With r²SCAN+rVV10, we obtain for HfSnS4 in P3m1 a cell volume of 136.9 Å³, a number of atoms in the cell of 6 and a volume per atom of 22.81 Å³.

With DFT-PBE, we obtain for rock-salt ScN in Fm-3m a unit cell volume of 92.23 Å³ and a number of formula units Z of 4.

Calculations on K2OsCl3Br3 in Fmm2, #42 with DFT-PBEsol yield a unit cell volume (Z = 4) of 984.9 Å³.

Calculations on Ag3IrCl7 in Cm, #8 with r²SCAN+rVV10 yield a cell volume V (22 atoms) of 505.6 Å³ and a volume per atom of 22.98 Å³.

With DFT-PBE, we obtain for MoCo4Ni3 in P-4m2, #115 a conventional cell volume of 90.46 Å³, a number of formula units Z of 1 and a volume per atom of 11.31 Å³.

Calculations on RuIr4Si5 in Cmmm, #65 with PET-OMat-S (machine-learned potential) yield a unit cell volume (Z = 2) of 266.3 Å³ and a volume per atom of 13.31 Å³.

With PET-OMat-S (machine-learned potential), we obtain for AgCoO2 in R-3m, #166 a conventional cell volume (hexagonal axes, 12 atoms) of 127.8 Å³.

With MACE-MPA-0 (machine-learned potential), we obtain for RhPdAgIn in F-43m, #216 a unit-cell volume (Z = 4) of 268.9 Å³ and a volume per atom of 16.81 Å³.

Calculations on Au4Ag2Cd3 in C2/m, #12 with DFT-PBEsol yield a cell volume V (18 atoms) of 324.0 Å³.

Calculations on Mo4Au in Fmmm, #69 with EAM (force field) yield a unit cell volume (20 atoms) of 321.0 Å³.

With DFT-PBEsol, we obtain for Mo4PdSi5 in P4/mmm, #123 a conventional cell volume (10 atoms) of 137.6 Å³ and a volume per atom of 13.76 Å³.

Calculations on GeBiSbTe4 in R3m, #160 with optB88-vdW yield a cell volume V (hexagonal axes) of 714.4 Å³ and a number of atoms in the cell of 21.

Calculations on InTiIrO5 in Pmc21 with r²SCAN+U yield a unit cell volume (Z = 4) of 344.6 Å³ and a volume per atom of 10.77 Å³.

Calculations on Ca12Cu5In in Immm, #71 with DFT-r2SCAN yield a cell volume of 1054 Å³ and a number of formula units Z of 2.

Calculations on Si31P2Se31S32 in P1, #1 with optB86b-vdW yield a cell volume V of 2376 Å³ and a number of atoms in the cell of 96.

With DFT-r2SCAN, we obtain for NaIn(AsO4)F in C2/c, #15 a cell volume of 429.1 Å³, a number of atoms in the cell of 32 and a volume per atom of 13.41 Å³.

Calculations on CoSb2O6 in P-31m, #162 with DFT (LDA) yield a volume of the unit cell of 98.61 Å³ and a number of atoms in the cell of 9.

With DFT-r2SCAN, we obtain for VCoGe in Pnma, #62 a conventional cell volume of 155.2 Å³ and a number of formula units Z of 4.

Calculations on Mg8Cd4Zn4TeS15 in Cm with r²SCANh yield a unit cell volume of 1469 Å³ and a number of formula units Z of 2.

With DFT-r2SCAN, we obtain for NbFeAs in P-62m, #189 (remark: not the ground state; doubtful: it relaxed to a cell whose proportions differ from the given one's by over 8%) a unit cell volume of 130.9 Å³ and a number of atoms in the cell of 9.

With DFT-r2SCAN, we obtain for BaCd3Al2Si2O10F2 in C2, #5 a unit cell volume of 533.6 Å³ and a number of formula units Z of 2.

Calculations on Rb2AuH in R-3m, #166 with WC yield a volume of the unit cell (hexagonal axes, Z = 3) of 385.1 Å³ and a volume per atom of 32.09 Å³.

With SevenNet-l3i5 (machine-learned potential), we obtain for LaPdAu2 in R3m a unit cell volume (hexagonal axes, 12 atoms) of 273.4 Å³.

With DFT (LDA), we obtain for Zr3Nb3Ge2Si in P-62m, #189 a volume of the unit cell (9 atoms) of 160.1 Å³ and a volume per atom of 17.79 Å³.